Cs<sub>2</sub>GaScTe<sub>4</sub> (#5) by DFT (PBEsol) => reciprocal of the direction-averaged inverse hole effective mass 0.883 m₀, Hill shear modulus 5.90 GPa, Young's modulus (Voigt–Reuss–Hill average) 15.20 GPa, isotropic Poisson ratio (VRH) 0.289, longitudinal sound speed in the polycrystalline material 2.088 km/s
Al<sub>3</sub>Ga<sub>5</sub>Se<sub>5</sub>Te<sub>3</sub> (#156), +1.2% shear strain between [11-20] and [1-100] by r2SCAN+D3(BJ) => reciprocal of the direction-averaged inverse hole effective mass 0.300 m₀, strain energy E<sub>s</sub> 0.377 meV/atom, shearing stress 0.411 GPa
Hg<sub>2</sub>InKSe<sub>4</sub> (#23) by AM05 => reciprocal of the direction-averaged inverse hole effective mass 1.402 m₀
AgC<sub>2</sub>N<sub>3</sub> (silver(I) dicyanamide) (#63) by rev-vdW-DF2 (remark: doubtful) => reciprocal of the direction-averaged inverse hole effective mass 1.347 m₀
ordered Sr<sub>0.5</sub>Ba<sub>0.5</sub>O<sub>2</sub> (#12) by PBEsol+D3(BJ) => reciprocal of the direction-averaged inverse hole effective mass 2.936 m₀
Br<sub>3</sub>C<sub>2</sub>N (#14), at 1.5 GPa by HSE06+D3(BJ) (remark: doubtful) => reciprocal of the direction-averaged inverse hole effective mass 2.148 m₀
Ruddlesden-Popper Ba2ZrO4 (I4/mmm), +3% shear strain between [001] and [100] by GLLB-SC (remark: doubtful) => reciprocal of the direction-averaged inverse hole effective mass 1.768 m₀
Al<sub>2</sub>AsB<sub>2</sub>N<sub>3</sub> (#44) by r2SCAN meta-GGA => reciprocal of the direction-averaged inverse hole effective mass 0.564 m₀
Ba2ScNbO6 (Amm2), -4.5% biaxial strain in the (010) plane by DFT (PBEsol) (remark: doubtful) => reciprocal of the direction-averaged inverse hole effective mass 0.798 m₀
C<sub>6</sub>H<sub>4</sub>BrPO<sub>2</sub> (#1), at 2 GPa by PBEsol+D3(BJ) (remark: doubtful) => reciprocal of the direction-averaged inverse hole effective mass 2.350 m₀
Sr3Pb2O7 (I4/mmm) by r2SCAN meta-GGA (remark: doubtful: two programs disagree under PBEsol) => reciprocal of the direction-averaged inverse hole effective mass 0.932 m₀
Al<sub>5</sub>AsGa<sub>2</sub>P<sub>6</sub> (#160), at 1 GPa by DFT (PBEsol) => reciprocal of the direction-averaged inverse hole effective mass 0.372 m₀
HfSnS4 (P-3m1) by HISS+SOC (remark: doubtful) => reciprocal of the direction-averaged inverse hole effective mass 2.804 m₀
Ba<sub>3</sub>Cl<sub>3</sub>P (#221) by GLLB-SC => reciprocal of the direction-averaged inverse hole effective mass 0.462 m₀
AgCuS (Cmcm) by r2SCAN meta-GGA => reciprocal of the direction-averaged inverse hole effective mass 0.454 m₀
Cd<sub>4</sub>HgSeTe<sub>4</sub> (#82) by TM => reciprocal of the direction-averaged inverse hole effective mass 0.144 m₀
bismite (bismuth sesquioxide) by DFT (PBEsol) => reciprocal of the direction-averaged inverse hole effective mass 1.208 m₀
HP1-silicon(IV) sulfide (#14) by r2SCAN+D3(BJ) => reciprocal of the direction-averaged inverse hole effective mass 1.500 m₀
HfN<sub>2</sub>O<sub>8</sub>Pb (#147) by r2SCAN meta-GGA (remark: doubtful) => reciprocal of the direction-averaged inverse hole effective mass 2.044 m₀
Cl<sub>2</sub>I<sub>2</sub>Li<sub>3</sub>Na (#5) by DFT (PBEsol) (remark: doubtful) => reciprocal of the direction-averaged inverse hole effective mass 5.182 m₀
Ca2Ti2SnO8 (C2/m), -3% uniaxial strain along [001] by HSE06 hybrid DFT (remark: doubtful) => reciprocal of the direction-averaged inverse hole effective mass 2.425 m₀
Pb2SnSiAs4 (I-4) by r2SCAN meta-GGA (remark: doubtful) => reciprocal of the direction-averaged inverse hole effective mass 0.513 m₀
BaO<sub>8</sub>SrY<sub>4</sub> (#216) by GAM => reciprocal of the direction-averaged inverse hole effective mass 1.696 m₀, Hill shear modulus 37.09 GPa, Young's modulus (Voigt–Reuss–Hill average) 99.16 GPa, maximum zone-centre vibrational frequency of the computational cell 540.6 cm^-1, BaY<sub>2</sub>O<sub>4</sub>–SrY<sub>2</sub>O<sub>4</sub> mixing energy (Fd-3m endmembers as reference) 2.675 meV/atom, isotropic Poisson ratio (VRH) 0.337
C4H5N3O2 (P1), at 6 GPa by rVV10 => reciprocal of the direction-averaged inverse hole effective mass 1.255 m₀
AuO<sub>2</sub>Rh (#166), +3.6% shear strain between [1-100] and [0001] by DFT (PBEsol) (remark: doubtful: the gap is so narrow that the bands may be inverted) => reciprocal of the direction-averaged inverse hole effective mass 2.175 m₀
Cl<sub>4</sub>I<sub>2</sub>Rb<sub>2</sub>Te (#87) by LAK => reciprocal of the direction-averaged inverse hole effective mass 1.362 m₀
Bi<sub>2</sub>MgO<sub>4</sub> (#12) by LAK (remark: doubtful) => reciprocal of the direction-averaged inverse hole effective mass 1.024 m₀
Br<sub>3</sub>IrTe<sub>6</sub> (#167), -0.75% uniaxial strain along [0001] by r2SCAN+rVV10 => reciprocal of the direction-averaged inverse hole effective mass 0.706 m₀, strain energy E<sub>s</sub> 0.332 meV/atom, uniaxial tensile stress (negative in compression) -0.433 GPa
C<sub>4</sub>H<sub>12</sub>F<sub>4</sub>O<sub>2</sub>S<sub>2</sub>Pb<sub>2</sub> (#2), at 4.5 GPa by DFT-LDA => reciprocal of the direction-averaged inverse hole effective mass 3.211 m₀
Ag<sub>2</sub>Ga<sub>2</sub>S<sub>3</sub>Te (#5) by r2SCAN meta-GGA => reciprocal of the direction-averaged inverse hole effective mass 0.369 m₀, AgGaS<sub>2</sub>–AgGaTe<sub>2</sub> mixing energy (I-42d endmembers as reference) 25.43 meV/atom
Ga<sub>2</sub>O<sub>7</sub>Si<sub>2</sub> (#12), -1.2% uniaxial strain along [001] by r2SCAN meta-GGA => reciprocal of the direction-averaged inverse hole effective mass 1.597 m₀, strain energy E<sub>s</sub> 1.261 meV/atom, uniaxial tensile stress (negative in compression) -3.024 GPa
C<sub>3</sub>H<sub>6</sub>N<sub>8</sub> (#2), at 1 GPa by DFT-LDA (remark: doubtful) => reciprocal of the direction-averaged inverse hole effective mass 2.957 m₀